Computed values

[r2SCAN] Si1 Sr1 Zn1 (P6₃/mmc): L* (CIELAB colour) = 74, CIELAB a* = -4, CIELAB b* = 18, chroma in the CIE L*a*b* colour space = 19